[r²SCAN+rVV10 shifted to the HSE06 gap] RbPuGeSe₃ (P2₁/m): refractive index at 17° from [001] at a wavelength of 589 nm = 2.51, RI at 589 nm (vibration direction 35° from a) = 2.92, RI at 589 nm (along b) = 3.29